Calculated properties

compound; space group; method; remark; net magnetization [μ_B/atom]; experimental value
cubic Pd₇Ag₄Ge₆; Im3̄m, No. 229; r2SCAN meta-GGA; -; 0.00; -
LuYCl6; P-6; r²SCAN+rVV10; -; 0.00; -
rhombohedral indium(III) sulfide; R3̄c, No. 167; r²SCAN+rVV10; -; 0.00; -
Ho2MgTiO6; P21/c; DFT (PBEsol); 4f moments left out; 0.00; -
orthorhombic Na₂PdH₃; Pmmm, No. 47; r²SCANh; -; 0.01; -
orthorhombic Pt₃Si; -; DFT (PBE); -; 0.00; -
CsNiCrCl6; Cmc21; r²SCAN+rVV10; -; 0.00; -
cubic perovskite SrTaO₃; -; r2SCAN meta-GGA; -; 0.00; -
KMo2AsTe; P-6m2; r²SCAN+rVV10; -; 0.00; -
orthorhombic NiMnS₂; Pmc2₁, No. 26; r2SCAN meta-GGA; -; 0.75; -
triclinic Ca₂VO₄; P1̄, No. 2; r²SCAN+U; -; 0.00; -
monoclinic CsMnO(TeO₃); C2/m, No. 12; PBE+U; -; 0.00; -
La2Pd9Ga8; R-3m; r2SCAN meta-GGA; -; 0.00; -
tetragonal NdPaO₄; I4₁/amd, No. 141; r2SCAN meta-GGA; 4f moments left out; 0.00; -
monoclinic CuAu₃I₄; C2/m, No. 12; r²SCAN+D4; -; 0.00; -
orthorhombic Sc₂B₃H; Cmcm, No. 63; r2SCAN meta-GGA; -; 0.00; -
SrAg2O4; I41/a; DFT (PBEsol); -; 0.00; -
tetragonal SmPt₆In; P4/mmm, No. 123; r2SCAN meta-GGA; 4f moments left out; 0.00; -
tetragonal Y₂MgS₃F₂; I4/mmm, No. 139; r2SCAN meta-GGA; -; 0.00; -
hexagonal BaW₃N₆; P6₃/mcm, No. 193; r2SCAN meta-GGA; -; 0.14; -
tetragonal AgZn₂InS₄; I4̄, No. 82; r²SCAN+rVV10; -; 0.00; -
monoclinic MnSbF₈; Cc, No. 9; r²SCAN+U+rVV10; -; 0.00; -
cubic Ni₃Ga; Pm3̄m, No. 221; DFT (PBE); -; 0.20; "Ni3Ga (Pm-3m): saturation moment per atom 0.122 μB (doped with 1 at.% Fe; printed per Fe atom, magnetization)"
cubic VZn; Pm3̄m, No. 221; DFT (PBE); -; 0.00; -
cubic TmPt₄Hg; F4̄3m, No. 216; r2SCAN meta-GGA; 4f moments left out; 0.00; -
tetragonal silver mercury iodide; P4̄m2, No. 115; r²SCAN+rVV10; -; 0.00; -
hexagonal Pt₂PbSn; P6̄m2, No. 187; r2SCAN meta-GGA; -; 0.00; -
orthorhombic Li₂PtH₂; Immm, No. 71; r2SCAN meta-GGA; -; 0.00; -
cubic LiIrSn₂; Fm3̄m, No. 225; DFT (PBEsol); -; 0.00; -
La2IrSi3; Fmmm; DFT (PBE); -; 0.00; -
Cs2AgLuI6; Fm-3m; r²SCAN+rVV10; -; 0.00; -
Rb2LiNdH5; P4/nmm; DFT (PBE); 4f moments left out; 0.00; -